Computed values

Calculations on La2SiN2S2 (C2/c) with PET-MAD, harmonic, at constant volume, on a structure that the potential relaxed and DFT didn't yield a harmonic vibrational heat capacity at T = 298 K using a machine-learning force field (MLFF) of 137.9 J/(mol K).
With r²SCAN, we obtain for MnFe3 (I4/mmm) an energy above the hull (EAH) of 106 meV per atom, a cohesive energy per atom of 4.20 eV per atom, a D(E$_{F}$) of 0.43 per eV per atom, a band value of the electronic specific heat coefficient of 4.04 mJ/(mol K²) and a ρ$_{calc}$ of 7.52 g/cm³.
Calculations on La2Rh3PdAs4 (P-4m2) with r²SCAN yield an energy above the hull (EAH) of 18 meV per atom, a cohesive energy per atom of 5.03 eV per atom, a D(E$_{F}$) of 0.55 per eV per atom, a band value of the electronic specific heat coefficient of 13.0 mJ/(mol K²) and a ρ$_{calc}$ of 8.73 g/cm³.
Calculations on TlBa2Ca3Cu4O11 (Pmm2) with r²SCAN yield an energy above the hull (EAH) of 16 meV per atom, a cohesive energy per atom of 4.72 eV per atom, a D(E$_{F}$) of 0.14 per eV per atom, a band value of the electronic specific heat coefficient of 7.1 mJ/(mol K²), a ρ$_{calc}$ of 6.15 g/cm³ and a formation energy E$_{f}$ calculated with spin–orbit coupling (SOC) of -1.897 eV per atom.
Calculations on amorphous 52Ta$_{2}$O$_{5}$–26Ga$_{2}$O$_{3}$–22Bi$_{2}$O$_{3}$ (mol%) with r²SCAN+rVV10 (remark: a learned potential made the glass) yield a phonon entropy S$_{ph}$ (T = 300 K) of 2.65 k_B per atom and an E$_{ZPE}$ of 67.4 meV per atom.
Calculations on IrLi$_{5}$O$_{5}$ (C2/m) with r²SCAN yield an energy above the hull (EAH) of 24 meV per atom, a cohesive energy per atom of 4.38 eV per atom, a D(E$_{F}$) of 0.09 per eV per atom, a band value of the electronic specific heat coefficient of 2.2 mJ/(mol K²), a ρ$_{calc}$ of 4.99 g/cm³ and a formation energy E$_{f}$ calculated with spin–orbit coupling (SOC) of -1.735 eV per atom.
With r²SCAN, we obtain for In$_{2}$BaSi$_{2}$ (Cmcm) an energy above the hull (EAH) of 64 meV per atom, a cohesive energy per atom of 3.56 eV per atom, a D(E$_{F}$) of 0.19 per eV per atom, a band value of the electronic specific heat coefficient of 2.20 mJ/(mol K²) and a ρ$_{calc}$ of 5.14 g/cm³.
Calculations on CaSrBa$_{2}$S$_{4}$ (P2/m) with r²SCAN+rVV10 yield a C$_{v}$(50 K) of 61.6 J/(mol K), a C$_{v}$(100 K) of 132.8 J/(mol K), a C$_{v}$(200 K) of 178.4 J/(mol K), a C$_{v}$(298 K) of 189.6 J/(mol K), a C$_{v}$(600 K) of 196.8 J/(mol K) and a C$_{v}$(1000 K) of 198.4 J/(mol K).
Calculations on Bi$_{5}$In$_{4}$Mg$_{3}$ (C2/m) with r²SCAN+rVV10 yield an energy above the hull (EAH) of 113 meV per atom, a cohesive energy per atom of 2.43 eV per atom, a D(E$_{F}$) of 0.34 per eV per atom, a band value of the electronic specific heat coefficient of 9.7 mJ/(mol K²), a ρ$_{calc}$ of 7.63 g/cm³ and a formation energy E$_{f}$ calculated with spin–orbit coupling (SOC) of -0.036 eV per atom.
Calculations on B2 TiRu (Pm-3m) with r²SCAN yield a C$_{v}$(50 K) of 5.8 J/(mol K), a C$_{v}$(100 K) of 23.8 J/(mol K), a C$_{v}$(200 K) of 40.4 J/(mol K), a C$_{v}$(298 K) of 45.2 J/(mol K), a C$_{v}$(600 K) of 48.6 J/(mol K) and a C$_{v}$(1000 K) of 49.4 J/(mol K).
Calculations on IrMnBaP$_{2}$ (I$\bar{4}$m2) with r²SCAN yield an energy above the hull (EAH) of 70 meV per atom, a cohesive energy per atom of 4.79 eV per atom, a D(E$_{F}$) of 0.29 per eV per atom, a band value of the electronic specific heat coefficient of 3.40 mJ/(mol K²), a ρ$_{calc}$ of 7.43 g/cm³ and a formation energy E$_{f}$ calculated with spin–orbit coupling (SOC) of -0.954 eV per atom.
Calculations on AuCuLa$_{2}$ (Pmn2$_{1}$) with r²SCAN yield an energy above the hull (EAH) of 12 meV per atom, a cohesive energy per atom of 4.32 eV per atom, a D(E$_{F}$) of 0.53 per eV per atom, a band value of the electronic specific heat coefficient of 4.96 mJ/(mol K²), a ρ$_{calc}$ of 8.46 g/cm³ and a formation energy E$_{f}$ calculated with spin–orbit coupling (SOC) of -0.541 eV per atom.
Calculations on PtPd$_{2}$Mg$_{3}$ (P$\bar{3}$m1) with r²SCAN yield an energy above the hull (EAH) of 3 meV per atom, a cohesive energy per atom of 3.96 eV per atom, a D(E$_{F}$) of 0.33 per eV per atom, a band value of the electronic specific heat coefficient of 4.68 mJ/(mol K²), a ρ$_{calc}$ of 8.54 g/cm³ and a formation energy E$_{f}$ calculated with spin–orbit coupling (SOC) of -0.772 eV per atom.
Calculations on CaLa2Mg6 (P6/mmm) with r²SCAN yield an energy above the hull (EAH) of 55 meV per atom, a cohesive energy per atom of 2.33 eV per atom, a D(E$_{F}$) of 0.73 per eV per atom, a band value of the electronic specific heat coefficient of 15.57 mJ/(mol K²) and a ρ$_{calc}$ of 2.98 g/cm³.
Calculations on GaZrCu$_{2}$ (Fm$\bar{3}$m) with r²SCAN yield an energy above the hull (EAH) of 61 meV per atom, a cohesive energy per atom of 4.41 eV per atom, a D(E$_{F}$) of 0.28 per eV per atom, a band value of the electronic specific heat coefficient of 2.68 mJ/(mol K²) and a ρ$_{calc}$ of 8.10 g/cm³.
With r²SCAN, we obtain for Fe$_{7}$Zr$_{2}$ (C2/m) an energy above the hull (EAH) of 29 meV per atom, a cohesive energy per atom of 5.01 eV per atom, a D(E$_{F}$) of 0.57 per eV per atom, a band value of the electronic specific heat coefficient of 12.15 mJ/(mol K²) and a ρ$_{calc}$ of 7.56 g/cm³.
Calculations on Ga$_{9}$Sr$_{5}$ (Cmcm) with r²SCAN yield an energy above the hull (EAH) of 38 meV per atom, a cohesive energy per atom of 3.02 eV per atom, a D(E$_{F}$) of 0.23 per eV per atom, a band value of the electronic specific heat coefficient of 7.4 mJ/(mol K²) and a ρ$_{calc}$ of 5.18 g/cm³.
Calculations on MoCr$_{3}$Ti$_{2}$ (R$\bar{3}$m) with PBEsol+DMFT yield a Sommerfeld coefficient of 9.876 mJ/(mol K²).
Calculations on ScY$_{2}$Si$_{2}$ (Immm) with r²SCAN yield an energy above the hull (EAH) of 47 meV per atom, a cohesive energy per atom of 5.10 eV per atom, a D(E$_{F}$) of 0.44 per eV per atom, a band value of the electronic specific heat coefficient of 5.25 mJ/(mol K²) and a ρ$_{calc}$ of 4.12 g/cm³.
With PBEsol+DMFT, we obtain for Sn$_{2}$VSe$_{6}$ (C2/m) (+3% strain applied along the [010] axis) a Sommerfeld coefficient of 35.208 mJ/(mol K²).
Calculations on Be3Sb2P4 (C2/m) with PET-MAD, harmonic, on a structure that the potential relaxed and DFT didn't yield an edge ratio ν$_{high}$/ν$_{low}$ of the lowest-lying vibrational band gap predicted by an ML potential (1 for a gapless spectrum) of 1, an E$_{ZP}$ (ML potential) of 58.3 meV per atom and a MLIP vibrational entropy S$_{vib}$ at 298 K of 207.0 J/(mol K).
With r²SCAN, we obtain for InAu$_{8}$Sb$_{4}$ (P$\bar{1}$) an energy above the hull (EAH) of 59 meV per atom, a cohesive energy per atom of 3.09 eV per atom, a D(E$_{F}$) of 0.36 per eV per atom, a band value of the electronic specific heat coefficient of 11.2 mJ/(mol K²), a ρ$_{calc}$ of 12.44 g/cm³ and a formation energy E$_{f}$ calculated with spin–orbit coupling (SOC) of -0.011 eV per atom.
With PBEsol+DMFT, we obtain for MoV$_{2}$S$_{6}$ (P$\bar{1}$) a Sommerfeld coefficient of 26.667 mJ/(mol K²).
Calculations on CoTiSi (Pnma) (under 4 GPa) with PBEsol+DMFT yield a Sommerfeld coefficient of 7.248 mJ/(mol K²).
With r²SCAN+DMFT at 600 K with a fixed double counting, we obtain for MoSi2-type PdTi$_{2}$ (I4/mmm) a magnetic-ion share of the DMFT DOS at the gap edge where that share is smaller (0 if gapless or if a wide band sets the gap) of 0.00 % and an electronic heat capacity coefficient by DMFT of 4.59 mJ/(mol K²).
With r²SCAN, we obtain for Ir$_{2}$LaGeP (P4/nmm) an energy above the hull (EAH) of 35 meV per atom, a cohesive energy per atom of 6.07 eV per atom, a D(E$_{F}$) of 0.42 per eV per atom, a band value of the electronic specific heat coefficient of 4.95 mJ/(mol K²), a ρ$_{calc}$ of 11.8 g/cm³ and a formation energy E$_{f}$ calculated with spin–orbit coupling (SOC) of -0.967 eV per atom.
Calculations on ZnAgF$_{5}$ (P$\bar{1}$) with r²SCAN yield a S$_{vib}$(50 K) of 24.5 J/(mol K), a S$_{vib}$(100 K) of 65.8 J/(mol K), a S$_{vib}$(200 K) of 138.6 J/(mol K), a S$_{vib}$(298 K) of 194.6 J/(mol K), a S$_{vib}$(600 K) of 306.6 J/(mol K) and a S$_{vib}$(1000 K) of 393.4 J/(mol K).
Calculations on KSrZn2F8 (I-4) with r²SCAN yield an energy above the hull (EAH) of 95 meV per atom, a cohesive energy per atom of 3.86 eV per atom, a D(E$_{F}$) of 0.69 per eV per atom, a band value of the electronic specific heat coefficient of 19.6 mJ/(mol K²) and a ρ$_{calc}$ of 3.76 g/cm³.
Calculations on cubic DyH$_{2}$ with r²SCAN yield an energy above the hull (EAH) of 0.0 meV per atom, a D(E$_{F}$) of 0.21 per eV per atom, a band value of the electronic specific heat coefficient of 1.47 mJ/(mol K²) and a ρ$_{calc}$ of 7.86 g/cm³. In the lab, DyH2 (Fm-3m) shows a density of 7.76 g/cm³ (fluorite).
With r²SCAN+rVV10, we obtain for Hg3CdS4 (Pmn21) a S$_{vib}$(50 K) of 91.2 J/(mol K), a S$_{vib}$(100 K) of 164.0 J/(mol K), a S$_{vib}$(200 K) of 270.4 J/(mol K), a S$_{vib}$(298 K) of 343.2 J/(mol K), a S$_{vib}$(600 K) of 477.6 J/(mol K) and a S$_{vib}$(1000 K) of 578.4 J/(mol K).
With r²SCAN+rVV10, we obtain for Y$_{4}$SbTe$_{7}$ (P$\bar{4}$m2) an energy above the hull (EAH) of 61 meV per atom, a cohesive energy per atom of 4.50 eV per atom, a D(E$_{F}$) of 0.14 per eV per atom, a band value of the electronic specific heat coefficient of 4.0 mJ/(mol K²), a ρ$_{calc}$ of 6.62 g/cm³ and a formation energy E$_{f}$ calculated with spin–orbit coupling (SOC) of -1.355 eV per atom.
With r²SCAN+rVV10, we obtain for C4H10Hg2O6P2 (P21/c) a C$_{v}$(50 K) of 77 J/(mol K), a C$_{v}$(100 K) of 137 J/(mol K), a C$_{v}$(200 K) of 209 J/(mol K), a C$_{v}$(298 K) of 269 J/(mol K), a C$_{v}$(600 K) of 401 J/(mol K) and a C$_{v}$(1000 K) of 485 J/(mol K).